{"formula": "monoclinic Cs2Po2Se3", "sg": "#12", "xc": "HSE06 hybrid DFT", "calculated band gap including spin-orbit coupling [eV]": 0.27}
{"formula": "rhombohedral Zn2BiCsBr8", "sg": "#148", "xc": "r2SCAN shifted to the HSE06 gap+SOC", "long-wavelength refractive index": 2.07, "optical dielectric constant": 4.27, "refractive index at a wavelength of 589 nm": 2.20, "long-wavelength Δn": 0.011, "birefringence at a wavelength of 589 nm": 0.020, "E_onset (direct absorption, α = 1/μm) [eV]": 2.73}
{"formula": "tetragonal Ru8YLa3P8", "sg": "#123", "xc": "r2SCAN meta-GGA", "CIE L*": 72, "CIE a*": -1, "color parameter b*": -2, "chroma C*": 3}
{"formula": "monoclinic C8H16O6S4Sn", "sg": "#15", "xc": "r2SCAN+rVV10", "tin 5s occupation number per atom": 0.9, "mean energy of the filled tin 5s states measured from the valence band edge [eV]": -7.74, "tin 5p occupation number per atom": 1.3, "mean energy of the filled tin 5p states measured from the valence band edge [eV]": -5.43, "hydrogen 1s occupation number per atom": 0.6, "mean energy of the filled hydrogen 1s states measured from the valence band edge [eV]": -5.38}
{"formula": "RbNaHgF6", "sg": "P312", "xc": "vdW-DF3-opt1", "remark": "doubtful: it includes the strain energy of another functional's geometry", "enthalpy of formation [eV/atom]": -1.81}
{"formula": "(100) monoclinic Al8W3 surface", "sg": "#12", "case": "8.9 Å film", "xc": "GGA-PBEsol", "density of electronic states g(E) within roughly 0.2 eV on either side of the Fermi level [states/eV per atom]": 0.597}
{"formula": "monoclinic InYSi2O7", "sg": "#5", "xc": "SevenNet-0+D3(BJ) (machine-learned potential)", "bulk modulus B0 [GPa]": 140}
{"formula": "DyErY2N4", "sg": "P2/m", "xc": "r2SCAN meta-GGA", "electron mass parallel to the b-axis [m0]": 0.20, "conduction-band effective mass along the [10−1] axis [m0]": 0.21, "conduction-band effective mass along the [101] axis [m0]": 0.22}
{"formula": "KAmPo2", "sg": "R-3m", "xc": "r2SCAN+rVV10", "magnetic moment per atom [Bohr magnetons per atom]": 0.00}
{"formula": "(110) orthorhombic PdSrO3 surface", "sg": "#20", "case": "top layer Sr, then O", "xc": "r2SCAN meta-GGA", "surface energy σ [J m⁻²]": 0.94}
{"formula": "monoclinic Al2CuAg3", "sg": "#6", "xc": "GGA-PBEsol", "lowest ω_opt(Γ) (< 0 if imaginary) [1/cm]": 63.22, "EPC constant λ": 0.323, "electron MFP at 300 K [nm]": 16.24}
{"formula": "CaCuGe2O6", "sg": "C2/c", "xc": "r2SCAN meta-GGA", "slope of Eg versus pressure [meV/GPa]": -12.0, "calculated band gap volume deformation potential [eV]": 1.11, "calculated slope of the minimum direct gap vs. ln(V/V0) [eV]": 1.06, "d ln μ/d ln V of the magnetic moment μ": -0.09, "inverse volume compressibility [GPa]": 92.3}